First-principles data

Calculations on Rb2Li2ZrS4 (C222) (C222 order with 50% unlike pairs) with r²SCAN (remark: doubtful: it includes the strain energy of another functional's geometry) yield a ΔE relative to the C222 ordered structure (100% unlike pairs) of -5.626 meV atom⁻¹.